First-principles data

| crystal | space group | case | functional | remark | result |
|---|---|---|---|---|---|
| HfIr$_3$B$_4$ | P6$_3$/m, #176 | CB electrons | r2SCAN+SOC | The undoped crystal's own electrons and holes change the coefficient by 10 μV/K or more up to 10²¹ per cm³ at 300 K, up to 10²¹ at 600 K and up to 10²¹ at 900 K, and the second set's often at heavier doping and lower temperature too. Those values, of which some even have their sign reversed, hang on the overlap, and on giving electrons and holes the same relaxation time. r2SCAN can close a real gap. HSE06 gives these bands no gap | Seebeck coefficient at 300 K (doping 1e+18 per cm³) 0 μV/K; Seebeck coefficient at 300 K (doping 1e+19 per cm³) 0 μV/K; Seebeck coefficient at 300 K (doping 1e+20 per cm³) 1 μV/K; Seebeck coefficient at 300 K (doping 1e+21 per cm³) 9 μV/K |
| Y$_6$TeS$_{12}$ | R$\bar{3}$, #148 | - | PET-OMat-S (machine-learned potential) | - | volume 24 Å³ per atom |
| NiIr2Pd | R-3m | - | r2SCAN | - | volume 14 Å³ per atom |
| Ca2MnRh4Ge3 | P-4m2 | - | r2SCAN | metallic, and in good metals electrons carry most of the heat | bulk over shear modulus 2.92; longitudinal sound speed 5.04 km/s; transverse sound speed 2.44 km/s; mean sound speed 2.75 km/s; Debye temperature 313 K; minimum lattice thermal conductivity 0.81 W/(m K) |
| Ca$_2$Ir$_2$Al | Immm, #71 | uniaxially strained by -1.5% along [001] | MACE-MPA-0 (machine-learned potential) | - | energy relative to the unstrained cell 1.651 meV/atom; uniaxial stress, positive in tension -1.708 GPa |
| MnN | Pmmn | (010) surface, ending in N over Mn | r2SCAN | - | moment within spheres of topmost atoms (Mn) 2.76 μB |
| Tm$_2$FeC$_4$ | Ibam, #72 | - | r2SCAN | 4f moments left out | log moment slope with log volume 3.09; hydrostatic bulk modulus 161 GPa |
| CeZnGa | P63/mmc | - | r2SCAN | - | permittivity at 633 nm (ε1) -1.1; permittivity at 633 nm (ε2) 19 |
| Ba$_3$Hf$_2$O$_7$ | I4/mmm, #139 | hafnium-on-barium antisite, Wyck. 4e, frac. coords 0 0 0.19, defect's lowest-energy growth limit | r2SCAN with HSE06 band edges | further charges may be stable | formation energy with Fermi level at valence band top (charge +2) -4.44 eV; formation energy with Fermi level at valence band top (charge 0) 4.39 eV |
| Al$_{0.746}$Pt$_{0.254}$ | Fm$\bar{3}$m, #225 | randomly substituted solid solution | r2SCAN | - | mixing energy -516.9 meV/atom; interaction parameter -2.728 eV per shared site; density 7.64 g/cm³; volume above Vegard's law -3.8 % |
| ordered BTe$_{0.75}$Se$_{0.25}$S | P1, #1 | - | r2SCAN+D3(BJ) | - | calculated band gap 0.8 eV |
| La$_2$PtAu$_3$Ga$_4$ | P$\bar{4}$m2, #115 | - | r2SCAN | - | elastic constant (C11) 157 GPa; elastic constant (C12) 62.7 GPa; elastic constant (C13) 93.8 GPa; elastic constant (C33) 141 GPa; elastic constant (C44) 35.5 GPa; elastic constant (C66) 20.8 GPa |